Simulation summary

We ran DFT (PBEsol) on Mg7Pb (P-6m2) and found that its bulk modulus is 39 GPa.
When a scandium dopant on a molybdenum site in alpha-molybdenum diboride (1 out of 8) is calculated with r2SCAN+SOC, the density of states within about 0.4 eV of the Fermi level is 0.412 states/eV per atom.
We ran HSE06 hybrid DFT on a cerium dopant on a lutetium site in BaLu2O4 (Pnma) (Wyckoff site 4c, atomic coordinates 0.07, 0.25, 0.39) (remark: further charges may be stable) and found that its zero phonon line (hole capture at charge 0) is 2.80 eV, its relaxation energy (hole capture at charge 0) is 1.13 eV, its mean phonon energy (hole capture at charge 0) is 63 meV, its lower bound on the Huang Rhys factor (hole capture at charge 0) is 17.9, its classical barrier to nonradiative capture (hole capture at charge 0) is 0.62 eV and its emission peak if radiative (hole capture at charge 0) is 1.67 eV.
We ran r2SCAN+rVV10 on SrY4Se5 (C2/m) and found that its states at the Fermi level per eV per atom of its element (Sr 4d) is 0.24, its states at the Fermi level per eV per atom of its element (Y 4d) is 0.79 and its states at the Fermi level per eV per atom of its element (Se 4p) is 0.059.
We ran r2SCAN meta-GGA on ZrFeAs2 (P4/nmm) and found that its log moment slope with log volume is 0.59 and its hydrostatic bulk modulus is 124 GPa.
When Ta2W4Nb (R-3m) is calculated with r2SCAN+SOC, the volume is 16.6 Å³ per atom.
We ran r2SCAN+rVV10 on CsHgAsS3 (P21/c) and found that its rms displacement at 298 K (Cs, a) is 0.159 Å, its rms displacement at 298 K (Cs, b) is 0.198 Å, its rms displacement at 298 K (Cs, c) is 0.166 Å, its rms displacement at 298 K (Hg, a) is 0.156 Å, its rms displacement at 298 K (Hg, b) is 0.148 Å and its rms displacement at 298 K (Hg, c) is 0.166 Å.
We ran PET-OMat-S (machine-learned potential) on Na2InGaSe4 (I-4) and found that its lowest optical phonon at the zone centre (negative if imaginary) is 49.50 cm⁻¹.
We ran r2SCAN meta-GGA on HoErCF2 (P3m1) and found that its hole mass (in the ab plane) is 1.6 m_e and its hole mass (along c) is 16 m_e.
We ran r2SCAN meta-GGA on Li2HfN2 (P-3m1) and found that its energy above hull is 0.0 meV/atom, its cohesive energy is 5.18 eV/atom, its density is 7.41 g/cm³ and its formation energy with spin-orbit coupling is -1.356 eV/atom.
We ran r2SCAN+SOC on negative charge carriers (e⁻) in InI (indium monoiodide) (Cmcm) and found that its Seebeck coefficient at 300 K (doping 1e+18 per cm³) is -380 μV/K, its Seebeck coefficient at 300 K (doping 1e+19 per cm³) is -192 μV/K, its Seebeck coefficient at 300 K (doping 1e+20 per cm³) is -60 μV/K and its Seebeck coefficient at 300 K (doping 1e+21 per cm³) is -42 μV/K.
When α-terbium metaborate is calculated with HSE06 hybrid DFT, the electronic permittivity is 3.05, the refractive index is 1.75, the birefringence is 0.085, the reflectance below the gap is 0.074 and the electronic polarisability is 9.29 Å³ per formula unit.
When TlMnTiS3 (Cmcm) is calculated with r2SCAN meta-GGA, the sizes of spin moments (with spin-orbit coupling, Mn) is 3.79 μB and the sizes of spin moments (with spin-orbit coupling, Ti) is 0.52 μB.
We ran DFT-LDA on Zr2VAl3 (R-3m) (+2.4% strain applied along the [0001] axis) and found that its net moment is 0.00 μB per atom.
We ran r2SCAN+U on BaCd2CoF8 (P2/m) and found that its net moment is 0.25 μB per atom.
When Ag2CdSiS4 (I-42m) is calculated with PET-MAD-S 1.6 (machine-learned potential), the lowest optical phonon at the zone centre (negative if imaginary) is 34.76 cm⁻¹.
When FrCuFeF6 (P1) is calculated with r2SCAN+U, the sizes of spin moments (with spin-orbit coupling, Cu) is 0.78 μB and the sizes of spin moments (with spin-orbit coupling, Fe) is 4.05 μB.
When LiBaPu2N4 (Cmcm) is calculated with r2SCAN meta-GGA, the field gradient Vzz (Li) is 0.10 ×10²¹ V/m², the field gradient's asymmetry (Li) is 0.17, the quadrupole coupling size (Li) is 0.096 MHz, the highest NQR line (Li) is 0.048 MHz, the field gradient Vzz (Ba) is 10.4 ×10²¹ V/m² and the field gradient's asymmetry (Ba) is 0.42.
We ran HSE12s on AsPTe3 (P2/m) and found that its computed band gap is 0.31 eV.
When the (01-11) surface of Ca10(PO4)6Se (P-3) (ending in half a plane of O over half a plane of Ca, half a plane of O and O) is calculated with r2SCAN meta-GGA, the surface energy is 0.85 J/m².
We ran r2SCAN+rVV10 on cubic C (100) grown on orthorhombic AlInN2 (100) [wurtzite (11-20)] and found that its work of separation is 4.39 J/m² and its shortest distance across is 1.30 Å.
When La2SnSe (P4/mmm) is calculated with DFT-LDA, the density of states within about 0.2 eV of the Fermi level is 0.289 states/eV per atom and the mean Fermi velocity is 4.269 10⁵ m/s.
When Ba2InSi (Amm2) is calculated with r2SCAN meta-GGA, the states at the Fermi level per eV per atom of its element (Ba 5d) is 0.52, the states at the Fermi level per eV per atom of its element (In 5s) is 0.016, the states at the Fermi level per eV per atom of its element (In 5p) is 0.65 and the states at the Fermi level per eV per atom of its element (Si 3p) is 0.25.
When CaIrAl4 (Pmma) is calculated with r2SCAN meta-GGA, the field gradient Vzz (Ca) is -2.60 ×10²¹ V/m², the field gradient's asymmetry (Ca) is 0.90, the quadrupole coupling size (Ca) is 2.56 MHz and the highest NQR line (Ca) is 0.501 MHz.
When Mn6Rh5Pd (Cmmm) is calculated with r2SCAN meta-GGA, the nearest neighbours (Mn–Rh) is 2.61 Å and the nearest neighbours (Mn–Pd) is 2.64 Å.
We ran HSE06 hybrid DFT on an oxygen-on-fluorine antisite in K5Y2Si4O13F (P21/m) (remark: further charges may be stable) and found that its transition level above valence band (0/-1) is 1.72 eV and its transition level below conduction band (0/-1) is 4.45 eV.
When DyHoTm2N4 (P2/m) is calculated with r2SCAN meta-GGA (remark: 4f levels left out), the energy above hull is 5 meV/atom and the density is 10.65 g/cm³.
We ran DFT (PBEsol) on SrMgAuSi2 (I-4m2) and found that its volume is 20.0 Å³ per atom.
When TlGdP2Se6 (P21) is calculated with r2SCAN+rVV10, the nearest neighbours (P–Se) is 2.13 Å, the nearest neighbours (Gd–Se) is 2.99 Å and the nearest neighbours (Tl–Se) is 3.23 Å.
When an yttrium-on-bismuth antisite in Y3BiO7 (P-1) (1b site (0, 0, 0.5)) is calculated with r2SCAN with HSE06 band edges (remark: further charges may be stable), the zero phonon line (electron capture at charge -1) is 1.98 eV, the relaxation energy (electron capture at charge -1) is 1.22 eV, the mean phonon energy (electron capture at charge -1) is 44 meV, the lower bound on the Huang Rhys factor (electron capture at charge -1) is 27.9, the classical barrier to nonradiative capture (electron capture at charge -1) is 0.12 eV and the emission peak if radiative (electron capture at charge -1) is 0.75 eV.
When Mg2VWO6 (P1) is calculated with r2SCAN+U, the field gradient Vzz (V) is -6.27 ×10²¹ V/m², the field gradient's asymmetry (V) is 0.17, the quadrupole coupling size (V) is 7.89 MHz, the highest NQR line (V) is 1.69 MHz, the field gradient Vzz (W) is 8.88 ×10²¹ V/m² and the field gradient's asymmetry (W) is 0.69.
We ran r2SCAN meta-GGA on BaMgTe2O7 (Ama2) (at 300 K) and found that its median speed (heat carriers along the worst direction) is 2.2 km/s and its median lifetime (heat carriers along the worst direction) is 29 ps.